First-principles data

Q: What does LDA+U give for CuO₂Sc (C2/m)?
A: The cell volume V (8 atoms) is 97.90 Å³.

Task: estimate the r2SCAN meta-GGA result for Tm4OsTe (Pnma).
Answer: cell volume V 607.9 Å³ and number of formula units Z 4

Task: estimate the DFT (PBEsol) result for Mg₄O₆SnZn (P2/m).
Answer: cell volume V 127.0 Å³ and number of formula units Z 1

Task: estimate the r2SCAN meta-GGA result for CsHgScTe3 (Cmcm).
Answer: cell volume V 865.2 Å³ and number of formula units Z 4